DFT results

[r²SCAN+rVV10] WO2IBr in Cc: number of 4p electrons per bromine atom in filled states = 5.3, band center ε_4p − E_VBM of occupied Br states = -2.08 eV
[r2SCAN] Ba2Pt5Ga4 in Fmmm: number of 4p electrons per gallium atom in filled states = 2.3, Ga 4p-band center vs. E_F (occupied states) = -3.62 eV
[r2SCAN] Mn2Al3Si in Fd-3m: number of 3d electrons per manganese atom in filled states = 6.0, Mn 3d-band center vs. E_F (occupied states) = -2.39 eV, number of 3p electrons per aluminum atom in filled states = 2.2, Al 3p-band center vs. E_F (occupied states) = -4.39 eV, number of 3p electrons per silicon atom in filled states = 2.9, Si 3p-band center vs. E_F (occupied states) = -4.83 eV
[r2SCAN] Ba2Cu4GaGe3 in P-4m2: number of 4p electrons per gallium atom in filled states = 2.4, Ga 4p-band center vs. E_F (occupied states) = -2.77 eV, number of 4s electrons per germanium atom in filled states = 1.6, Ge 4s-band center vs. E_F (occupied states) = -8.24 eV, number of 4p electrons per germanium atom in filled states = 3.4, Ge 4p-band center vs. E_F (occupied states) = -2.42 eV
[r2SCAN] Y3Pt3Ga8 in C2/m: number of 4p electrons per gallium atom in filled states = 2.2, Ga 4p-band center vs. E_F (occupied states) = -3.76 eV
[r2SCAN] Zr12In3Al in P4/mmm: number of 4d electrons per zirconium atom in filled states = 3.1, Zr 4d-band center vs. E_F (occupied states) = -1.44 eV, number of 5s electrons per indium atom in filled states = 1.1, In 5s-band center vs. E_F (occupied states) = -6.31 eV, number of 5p electrons per indium atom in filled states = 2.5, In 5p-band center vs. E_F (occupied states) = -2.34 eV
[r²SCAN+rVV10] C8H8Br2N2OSTe in P-1: number of 2p electrons per nitrogen atom in filled states = 3.8, band center ε_2p − E_VBM of occupied N states = -3.43 eV, number of 5s electrons per tellurium atom in filled states = 1.7, band center ε_5s − E_VBM of occupied Te states = -9.48 eV, number of 5p electrons per tellurium atom in filled states = 3.0, band center ε_5p − E_VBM of occupied Te states = -2.69 eV
[r2SCAN] La2Zn in Pnma: number of 5d electrons per lanthanum atom in filled states = 2.5, La 5d-band center vs. E_F (occupied states) = -1.25 eV, number of 4f electrons per lanthanum atom in filled states = 0.1, La 4f-band center vs. E_F (occupied states) = -0.79 eV, number of 3d electrons per zinc atom in filled states = 9.9, Zn 3d-band center vs. E_F (occupied states) = -7.09 eV
[r2SCAN] BaIrF6 (barium hexafluoroiridate(IV)) in R-3m: number of 5p electrons per barium atom in filled states = 6.0, band center ε_5p − E_VBM of occupied Ba states = -11.13 eV, number of 5d electrons per iridium atom in filled states = 6.4, band center ε_5d − E_VBM of occupied Ir states = -3.27 eV, number of 2p electrons per fluorine atom in filled states = 5.6, band center ε_2p − E_VBM of occupied F states = -4.53 eV
[r2SCAN] CaMg14ZnO16 in Pmmm: number of 3d electrons per zinc atom in filled states = 9.9, band center ε_3d − E_VBM of occupied Zn states = -4.65 eV, number of 2p electrons per oxygen atom in filled states = 5.5, band center ε_2p − E_VBM of occupied O states = -2.68 eV
[r2SCAN] KYP2S7 in P21/c: number of 3p electrons per potassium atom in filled states = 6.0, band center ε_3p − E_VBM of occupied K states = -12.88 eV, number of 4d electrons per yttrium atom in filled states = 1.7, number of 3p electrons per phosphorus atom in filled states = 2.8, number of 3p electrons per sulfur atom in filled states = 4.6, band center ε_3p − E_VBM of occupied S states = -2.12 eV
[r²SCAN+U+rVV10] CuFe2I6Br2 in P-1: number of 3d electrons per copper atom in filled states = 9.7, band center ε_3d − E_VBM of occupied Cu states = -3.25 eV, number of 3d electrons per iron atom in filled states = 6.1, band center ε_3d − E_VBM of occupied Fe states = -5.50 eV, number of 5p electrons per iodine atom in filled states = 5.3, band center ε_5p − E_VBM of occupied I states = -1.69 eV
[r²SCAN+U] MnAl2TiO6 in R3: number of 3d electrons per manganese atom in filled states = 5.2, band center ε_3d − E_VBM of occupied Mn states = -2.19 eV, number of 3p electrons per aluminum atom in filled states = 0.7, band center ε_3p − E_VBM of occupied Al states = -5.37 eV, number of 3d electrons per titanium atom in filled states = 1.9, band center ε_3d − E_VBM of occupied Ti states = -4.44 eV
[r²SCAN+rVV10] TlAg2InSe4 in I-4: number of 6s electrons per thallium atom in filled states = 1.3, Tl 6s-band center vs. E_F (occupied states) = -6.68 eV, number of 6p electrons per thallium atom in filled states = 1.5, number of 4d electrons per silver atom in filled states = 9.8, Ag 4d-band center vs. E_F (occupied states) = -3.39 eV, number of 5s electrons per indium atom in filled states = 1.0
[r2SCAN] SrBi7Ti6O24 in P1: number of 2p electrons per oxygen atom in filled states = 4.9, band center ε_2p − E_VBM of occupied O states = -2.61 eV
[r²SCAN+rVV10] ordered RbI0.8Br0.2 in Immm: number of 4p electrons per rubidium atom in filled states = 6.0, band center ε_4p − E_VBM of occupied Rb states = -9.36 eV, number of 5p electrons per iodine atom in filled states = 5.8, band center ε_5p − E_VBM of occupied I states = -0.45 eV, number of 4p electrons per bromine atom in filled states = 5.8, band center ε_4p − E_VBM of occupied Br states = -0.88 eV
[r²SCAN+rVV10] Be2(BO3)(OH)·H2O in P1: number of 1s electrons per hydrogen atom in filled states = 0.4, band center ε_1s − E_VBM of occupied H states = -5.75 eV, number of 2p electrons per boron atom in filled states = 1.1, band center ε_2p − E_VBM of occupied B states = -4.42 eV, number of 2p electrons per oxygen atom in filled states = 5.0, band center ε_2p − E_VBM of occupied O states = -2.96 eV
[r2SCAN] La2ZnTi2O8 in P-4m2: number of 5d electrons per lanthanum atom in filled states = 1.1, band center ε_5d − E_VBM of occupied La states = -2.17 eV, number of 4f electrons per lanthanum atom in filled states = 0.2, band center ε_4f − E_VBM of occupied La states = -1.30 eV, number of 3d electrons per zinc atom in filled states = 9.9, band center ε_3d − E_VBM of occupied Zn states = -5.07 eV
[r2SCAN] Ca2La3Sb3O14 in R-3m: number of 5d electrons per lanthanum atom in filled states = 1.1, band center ε_5d − E_VBM of occupied La states = -1.81 eV, number of 4f electrons per lanthanum atom in filled states = 0.2, band center ε_4f − E_VBM of occupied La states = -0.77 eV, number of 5s electrons per antimony atom in filled states = 0.7, band center ε_5s − E_VBM of occupied Sb states = -7.47 eV
[r²SCAN+U] Sr2MnO4 in I4/mmm: number of 3d electrons per manganese atom in filled states = 4.8, band center ε_3d − E_VBM of occupied Mn states = -3.90 eV, number of 2p electrons per oxygen atom in filled states = 5.2, band center ε_2p − E_VBM of occupied O states = -1.82 eV
[r2SCAN] LaY3 in Cmcm: number of 5d electrons per lanthanum atom in filled states = 2.5, La 5d-band center vs. E_F (occupied states) = -1.06 eV, number of 4f electrons per lanthanum atom in filled states = 0.1, La 4f-band center vs. E_F (occupied states) = -0.56 eV, number of 4d electrons per yttrium atom in filled states = 1.9, Y 4d-band center vs. E_F (occupied states) = -0.92 eV
[r2SCAN] K2HfTeO6 in Fm-3m: number of 3p electrons per potassium atom in filled states = 6.0, band center ε_3p − E_VBM of occupied K states = -11.07 eV, number of 5d electrons per hafnium atom in filled states = 1.8, band center ε_5d − E_VBM of occupied Hf states = -3.34 eV, number of 5s electrons per tellurium atom in filled states = 0.7, band center ε_5s − E_VBM of occupied Te states = -9.51 eV
[r2SCAN] BaPdZnIn2 in P4/nmm: number of 5s electrons per indium atom in filled states = 1.4, In 5s-band center vs. E_F (occupied states) = -5.40 eV, number of 5p electrons per indium atom in filled states = 2.5, In 5p-band center vs. E_F (occupied states) = -2.17 eV
[r2SCAN] La2YAu in Imm2: number of 5d electrons per gold atom in filled states = 9.5, Au 5d-band center vs. E_F (occupied states) = -4.86 eV
[r2SCAN] La11Pt4In9 in Cmmm: number of 5d electrons per lanthanum atom in filled states = 2.1, La 5d-band center vs. E_F (occupied states) = -2.15 eV, number of 4f electrons per lanthanum atom in filled states = 0.2, La 4f-band center vs. E_F (occupied states) = -1.63 eV, number of 5d electrons per platinum atom in filled states = 8.9, Pt 5d-band center vs. E_F (occupied states) = -3.44 eV
[r2SCAN] Ti3NbGa2C2 in P3m1: number of 4p electrons per gallium atom in filled states = 2.3, Ga 4p-band center vs. E_F (occupied states) = -2.54 eV, number of 2p electrons per carbon atom in filled states = 3.3, C 2p-band center vs. E_F (occupied states) = -3.66 eV
[r²SCAN+rVV10] C7H12N4O3S in P21: number of 2p electrons per nitrogen atom in filled states = 4.0, band center ε_2p − E_VBM of occupied N states = -5.20 eV, number of 3p electrons per sulfur atom in filled states = 1.5, band center ε_3p − E_VBM of occupied S states = -7.74 eV
[r2SCAN] Ni4Pt in I4/m: number of 3d electrons per nickel atom in filled states = 8.8, Ni 3d-band center vs. E_F (occupied states) = -2.24 eV, number of 5d electrons per platinum atom in filled states = 9.0, Pt 5d-band center vs. E_F (occupied states) = -4.15 eV
[r²SCAN+rVV10] BiInS3 in Pnma: number of 3p electrons per sulfur atom in filled states = 4.6, band center ε_3p − E_VBM of occupied S states = -2.01 eV
[r²SCAN+U] BiMgFeO5 in P21/c: number of 6s electrons per bismuth atom in filled states = 1.0, band center ε_6s − E_VBM of occupied Bi states = -9.16 eV, number of 6p electrons per bismuth atom in filled states = 1.1, band center ε_6p − E_VBM of occupied Bi states = -4.23 eV, number of 3d electrons per iron atom in filled states = 5.7, band center ε_3d − E_VBM of occupied Fe states = -5.42 eV
[r2SCAN] ScRu2Sn in Fm-3m: number of 5p electrons per tin atom in filled states = 2.7, Sn 5p-band center vs. E_F (occupied states) = -3.38 eV
[r2SCAN] La6FeAu2 in P21/c: number of 5d electrons per gold atom in filled states = 9.5, Au 5d-band center vs. E_F (occupied states) = -4.99 eV